First-principles data

- Rb3Sr2NpO6 in C2/m, T/K = 300: r2SCAN isochoric heat capacity per unit volume 1.98 MJ/(m³ K)